r2SCAN+rVV10 run on AgSn2TeSe2 (Cmc21, No. 36) finished: volume per atom = 28.2 Å³ per atom
r²SCAN run on TiMo3Sn2 (P3m1, No. 156) finished: volume per atom = 21.8 Å³ per atom